Simulation summary

crystal	space group	case	functional	remark	magnetic moment per atom [μB per atom]
SmMn2Sn2	I4/mmm	on the lattice of SmMn2Ge2	GGA-PBEsol	-	1.88
CrC	Fm-3m	+0.8% biaxial strain in the (110) plane	r²SCAN+SOC	-	0.95
tetragonal EuAgTeF	P4/nmm	-	GGA-PBEsol	-	1.75
hexagonal RbAuTe	P6$_{3}$/mmc	-	r²SCAN+rVV10	-	0.00
tetragonal CeCdSn$_{2}$	P4/mmm	-	r²SCAN	-	0.00
rhombohedral WMoCr$_{2}$C$_{4}$	R$\bar{3}$m	-	r²SCAN	-	0.00
rhombohedral CoPtCu$_{12}$	R$\bar{3}$	-	r²SCAN	not the ground state	0.14
rhombohedral Cu$_{2}$RhBr$_{6}$	R$\bar{3}$	-	GGA-PBEsol	-	0.11
La17Sn6RuO36	P1	-	r²SCAN	the magnetic order is undecided	0.08
BaCu(SO4)2	P-1	-	r²SCAN	-	0.00
Sc2TiN3	I4/mmm	-	r²SCAN	-	0.00
CuPtCrO6	P-31c	-	r²SCAN	-	0.11